Compound & Space group & Functional & Result \\
\hline
Cu$_4$PdSr & P$\bar{6}$m2, hexagonal & r2SCAN meta-GGA & volume of the conventional unit cell (6 atoms) 97.58 Å³ \\
AlMgLiF$_6$ & P321, trigonal & r2SCAN+rVV10 & unit cell volume 265.4 Å³; number of formula units Z 3 \\
CaO$_2$ & Pna2$_1$, orthorhombic & vdW-DF-cx & volume of the conventional unit cell (Z = 4) 147.4 Å³ \\
tetragonal TiCaO$_3$ & I4/mcm, tetragonal & r2SCAN meta-GGA & unit cell volume (Z = 4) 223.6 Å³; volume per atom 11.18 Å³ \\
SnNi$_6$Cr & P4/mmm, tetragonal & PET-OMat-S (machine-learned potential) & unit-cell volume (Z = 1) 95.89 Å³ \\
CrSc$_2$ZnO$_6$ & P2$_1$/c, monoclinic & r2SCAN+U & cell volume V 440.0 Å³; number of formula units Z 4 \\
Sn$_4$HgS$_2$Te$_3$ & I4/mmm, tetragonal & PET-OMat-S (machine-learned potential) & cell volume V 597.3 Å³; number of atoms in the cell 20 \\
Ti$_3$ScLiO$_8$ & R3m, rhombohedral & r2SCAN meta-GGA & unit cell volume (hexagonal axes) 459.8 Å³; number of formula units Z 3 \\
Cu$_4$Y$_3$Si$_3$Ge & Imm2, orthorhombic & r2SCAN meta-GGA & volume of the conventional unit cell 371.9 Å³; number of formula units Z 2 \\
BeAu & P2$_1$3, cubic & SG4 & volume of the unit cell (8 atoms) 100.7 Å³ \\
K$_3$B$_6$O$_{10}$Cl & R3m, rhombohedral & DFT (PBEsol) & unit cell volume (hexagonal axes) 781.2 Å³; number of atoms in the cell 60; volume per atom 13.02 Å³ \\
Au$_3$Ho & Pmmn, orthorhombic & PBE+D3 & conventional cell volume (8 atoms) 153.1 Å³ \\
Sr2TaNO3 & Cmcm & r2SCAN meta-GGA & volume of the conventional unit cell (Z = 4) 413.1 Å³ \\
BiSb3O8 & C2 & r2SCAN+rVV10 & cell volume V 305.8 Å³; number of atoms in the cell 24; volume per atom 12.74 Å³ \\
cubic SnSrO$_3$ & - & DFT-LDA & unit cell volume 65.05 Å³; number of formula units Z 1 \\
IrBiS & P213 & DFT (PBEsol) & unit-cell volume 231.1 Å³; number of atoms in the cell 12 \\
Al$_2$RbAsO$_6$ & P$\bar{3}$1m, trigonal & r2SCAN+rVV10 & unit cell volume 139.7 Å³; number of formula units Z 1 \\
wurtzite AlN & - & DFT (PBEsol) & unit cell volume (4 atoms) 41.84 Å³ \\
BiKCs$_2$F$_6$ & R$\bar{3}$, rhombohedral & r2SCAN meta-GGA & cell volume V (hexagonal axes, Z = 3) 658.2 Å³ \\
RuPbO$_3$ & I4/mcm, tetragonal & SevenNet-l3i5 (machine-learned potential) & unit cell volume (20 atoms) 255.8 Å³ \\
matlockite-type BiOBr & - & r2SCAN+D4 & unit cell volume (Z = 2) 127.1 Å³; volume per atom 21.18 Å³ \\
BiCdNa & P6$_3$mc, hexagonal & r2SCAN+rVV10 & unit-cell volume (6 atoms) 164.9 Å³ \\
NiMg$_2$S$_4$ & Imma, orthorhombic & DFT (PBEsol) & volume of the conventional unit cell 518.9 Å³; number of formula units Z 4; volume per atom 18.53 Å³ \\
Hf$_2$LaNaO$_6$ & Imm2, orthorhombic & r2SCAN meta-GGA & unit cell volume 262.7 Å³; number of atoms in the cell 20; volume per atom 13.13 Å³ \\